DFT results

According to r2SCAN, Pd15Ga4Bi in P4/mmm has an Im ε_inter at ħω = 3 eV of 13 and an Im ε_inter at ħω = 5 eV of 5.4. According to r2SCAN, ScTiGa6 in P4/mmm has an Im ε_inter at ħω = 0.5 eV of 78, an Im ε_inter at ħω = 0.75 eV of 44, an Im ε_inter at ħω = 1 eV of 29, an Im ε_inter at ħω = 1.25 eV of 20, an Im ε_inter at ħω = 1.5 eV of 23 and an Im ε_inter at ħω = 2 eV of 32. At the r2SCAN level, LiScPdAl in No. 216 shows an Im ε_inter at ħω = 3 eV of 9.1 and an Im ε_inter at ħω = 5 eV of 7.8. According to r2SCAN, Sc2NiIr in No. 123 has an Im ε_inter at ħω = 3 eV of 8.0 and an Im ε_inter at ħω = 5 eV of 12.